First-principles data

* YTi3Bi4 in No. 69: DFT-r2SCAN density of states at the Fermi level 0.37 per eV per atom
* La2Ru2CP2 in No. 12: DFT-r2SCAN density of states at the Fermi level 0.53 per eV per atom
* IrGe2 in No. 140: DFT-r2SCAN density of states at the Fermi level 0.29 per eV per atom
* La3Pt2Ga4 in No. 12: DFT-r2SCAN density of states at the Fermi level 0.36 per eV per atom
* Ba3Au3Ga in C2/m: DFT-r2SCAN density of states at the Fermi level 0.62 per eV per atom
* Zr4IrZn in No. 97: DFT-r2SCAN density of states at the Fermi level 0.95 per eV per atom
* SmFeSb3 in No. 57: DFT-r2SCAN density of states at the Fermi level 0.38 per eV per atom
* Hg3Te2Se in No. 44: r²SCAN+rVV10 density of states at the Fermi level 0.006 per eV per atom